sulfur impurity on the Si site at the Si(001)/SiO₂ interface, structural model including a dimer, 1.69 × 10¹⁴ atoms per square centimeter / DFT (r2SCAN) (remark: another sort of site lies lower; energies inside the oxide are probably several eV too high; a lone dopant may differ; an idealized interface; this method failed its lab check) / energy relative to the main interface site (in place of Si, in the interior of Si) 0.98 eV / energy relative to the main interface site (in place of Si, in the sixth atomic layer of Si) 1.01 eV / energy relative to the main interface site (in place of Si, in the third atomic layer of Si) 0.15 eV / energy relative to the main interface site (in place of Si, in the second atomic layer of Si) 0.00 eV / energy relative to the main interface site (in place of Si, in the first atomic layer of Si) 0.67 eV / energy relative to the main interface site (in place of O, in the interface) -1.65 eV
B in place of Si at the interface of Ag(111) on Si(111), 1.95×10¹⁴ per cm² / DFT (r2SCAN) (remark: a nearly equal site gives another shift; an idealized interface; this method failed its lab check) / energy relative to the main interface site (in place of Si, in the interior of Si) 0.25 eV / energy relative to the main interface site (in place of Si, in the sixth atomic layer of Si) 0.16 eV / energy relative to the main interface site (in place of Si, in the third atomic layer of Si) 0.04 eV / energy relative to the main interface site (in place of Si, in the second atomic layer of Si) 0.00 eV / energy relative to the main interface site (in place of Si, in the first atomic layer of Si) 0.17 eV / energy relative to the main interface site (as an interstitial, in the interior of Ag) 1.57 eV